{"compound": "Zr2Ni4InAl", "space_group": "P-3m1", "method": "r2SCAN", "interband ε_2 at 3 eV": 16, "interband ε_2 at 5 eV": 9.4}